MACE-MPA-0 (machine-learned potential) run on ordered MnS0.25Se0.25Te0.5 [R3m, no. 160] finished: unit cell volume (hexagonal axes, 24 atoms) = 687.9 Å³, volume per atom = 28.66 Å³
WC run on PdAuInSb [P3m1, no. 156] finished: unit cell volume = 85.82 Å³, number of atoms in the cell = 4
PET-OMat-S (machine-learned potential) run on CrFePt2P2 [P-62m, no. 189] finished: unit cell volume = 254.1 Å³, number of atoms in the cell = 18
rVV10 run on SnPbGe2Se4 [Pm, no. 6] finished: unit cell volume = 218.2 Å³, number of atoms in the cell = 8
r2SCAN meta-GGA run on BaTh(BO3)2 [R-3c, no. 167] finished: unit cell volume (hexagonal axes) = 901.8 Å³, number of atoms in the cell = 60
r2SCAN meta-GGA run on ScZr4N [C2/c, no. 15] finished: unit cell volume = 488.6 Å³, number of formula units Z = 4
HSE06 hybrid DFT run on M-type LuTaO4 finished: unit cell volume = 285.4 Å³, number of atoms in the cell = 24, volume per atom = 11.89 Å³
r2SCAN meta-GGA run on SrMoAsO6 [P312, no. 149] finished: unit cell volume (Z = 1) = 120.6 Å³, volume per atom = 13.40 Å³
r2SCAN meta-GGA run on A15 Nb3Ge finished: unit cell volume = 136.2 Å³, number of formula units Z = 2, volume per atom = 17.02 Å³
DFT (PBEsol) run on Al4MnCu [P4/mmm, no. 123] finished: unit cell volume = 80.88 Å³, number of atoms in the cell = 6, volume per atom = 13.48 Å³
r2SCANh run on Sn3GeO5 [P2_1, no. 4] finished: unit cell volume (Z = 2) = 295.6 Å³, volume per atom = 16.42 Å³
r2SCAN+rVV10 run on Zn7P10 [Fdd2, no. 43] finished: unit cell volume (Z = 8) = 2415 Å³
r2SCAN meta-GGA run on Mg3Ca [Pm-3m] finished: unit cell volume = 107.6 Å³, number of atoms in the cell = 4, volume per atom = 26.90 Å³
HSEsol run on SrPbSe2 [Fd-3m, no. 227] finished: unit cell volume = 1876 Å³, number of atoms in the cell = 64
PET-OMat-S (machine-learned potential) run on cubic BAs [F-43m, no. 216] finished: unit cell volume (Z = 4) = 111.9 Å³
DFT (PBEsol) run on Zr4Pd2BiSb5 [I-42m] finished: unit cell volume = 530.8 Å³, number of formula units Z = 2
EAM (force field) run on Au3Cu [I4/mmm, no. 139] finished: unit cell volume (Z = 2) = 125.8 Å³
DFT (PBEsol) run on KLaHf2O6 [P4/mmm] finished: unit cell volume = 135.5 Å³, number of formula units Z = 1
SevenNet-l3i5 (machine-learned potential) run on SrAl2HfO6 [I-42m, no. 121] finished: unit cell volume = 205.9 Å³, number of atoms in the cell = 20
DFT (PBE) run on Nd4N2S3 [Pnnm, no. 58] finished: unit cell volume = 409.0 Å³, number of atoms in the cell = 18
r2SCAN+U run on NiHfAsO6 [P4_2nm, no. 102] finished: unit cell volume (18 atoms) = 188.8 Å³, volume per atom = 10.49 Å³
PET-OMAD-S (machine-learned potential) run on tetragonal CrB [I4_1/amd, no. 141] finished: unit cell volume (16 atoms) = 130.1 Å³
MACE-MPA-0+D3(BJ) (machine-learned potential) run on HfSiO4 [P-4m2] finished: unit cell volume = 60.80 Å³, number of atoms in the cell = 6
SevenNet-l3i5 (machine-learned potential) run on BaCaAg2Zn2 [P-3m1, no. 164] finished: unit cell volume = 157.4 Å³, number of formula units Z = 1, volume per atom = 26.24 Å³
DFT (PBE) run on Hf6TiC7 [R-3m] finished: unit cell volume (hexagonal axes, Z = 3) = 513.4 Å³
r2SCAN meta-GGA run on hexagonal Mn3Ge [P63/mmc] finished: unit cell volume (8 atoms) = 112.8 Å³
DFT (PBEsol) run on Nb2Ni3Ge [P6_3/mmc, no. 194] finished: unit cell volume = 156.4 Å³, number of formula units Z = 2, volume per atom = 13.03 Å³
r2SCAN meta-GGA run on Sc3CuO [Cmcm] finished: unit cell volume = 321.0 Å³, number of formula units Z = 4, volume per atom = 16.05 Å³
DFT (PBEsol) run on K2Nb2Si3O12 [P2_13, no. 198] finished: unit cell volume = 1053 Å³, number of formula units Z = 4, volume per atom = 13.86 Å³
r2SCAN meta-GGA run on LaAcAl2O6 [Fm-3m, no. 225] finished: unit cell volume (40 atoms) = 448.0 Å³
r2SCAN meta-GGA run on CrMoO6 [P4mm, no. 99] finished: unit cell volume (Z = 1) = 109.3 Å³, volume per atom = 13.66 Å³
SevenNet-l3i5 (machine-learned potential) run on CaTi2SnO6 [Fm-3m] finished: unit cell volume = 481.0 Å³, number of atoms in the cell = 40